| Crystal | Space group | System | Functional | Remark | Result |
|---|---|---|---|---|---|
| C12H20CuN10O6 | P-1, no. 2 | - | r²SCAN+rVV10 | - | energy above the convex hull 328 meV per atom; cohesive energy 4.44 eV/atom; density 1.81 g/cm^3 |
| CsCl-type VRu | - | Cr at the vanadium position, 6.25% Cr | PBEsol+DMFT | - | largest screened d-shell local moment in the paramagnetic phase 3.195 μ_B; largest instantaneous d-shell magnetic moment 3.515 μ_B |
| Ti2NbW3N6 | R3, no. 146 | - | PET-OMat-S (machine-learned potential) | - | formation enthalpy -0.82 eV/atom |
| HfNbV4 | F-43m, no. 216 | - | HSE06 | - | density of electronic states g(E) within roughly 0.2 eV on either side of the Fermi level 1.566 states/eV per atom |
| ScCo2IrB | P4/mmm, no. 123 | - | r2SCAN | metallic, and in good metals electrons carry most of the heat | B/G 1.88; longitudinal sound velocity 5.53 km s⁻¹; shear wave velocity 3.09 km s⁻¹; average speed of sound 3.44 km s⁻¹; Debye temp. 441 K; minimal lattice thermal conductivity (k_min) 1.2 W/(m·K) |
| Ca2BiNbO6 | C2/m, no. 12 | -1% uniaxial strain along [010] | SevenNet-0 (machine-learned potential) | - | energy difference ΔE with respect to the unstrained lattice 0.626 meV per atom; uniaxial tensile stress (negative in compression) -1.388 GPa |
| Y8As3S4 | C2/m, no. 12 | - | r2SCAN | - | wavelength at the reflectance minimum 450 nm; reflectivity at the dip 22 % |
| Tl2RuBr2F4 | P-1 | - | r2SCAN | - | calculated smallest direct band-gap energy Eg,dir 0.48 eV; calculated E_gap with SO coupling 0.46 eV |
| Cs2RbNp2O7 | P-1, no. 2 | - | r²SCAN+U | - | formation enthalpy -2.74 eV/atom |
| HfZrTiSe4S2 | Cm, no. 8 | - | rev-vdW-DF2 | doubtful: it includes the strain energy of another functional's geometry | mixing energy relative to HfZrTiS6 and HfZrTiSe6 in the Cm structure -4.642 meV per atom |
| Ti4Zn2N | Fd-3m, no. 227 | - | r2SCAN | - | bulk modulus B 156 GPa |
| RhPd4Cu5 | P4/mmm, no. 123 | - | r2SCAN | - | interband contribution to ε2 at 3 eV 11; interband contribution to ε2 at 5 eV 5.1 |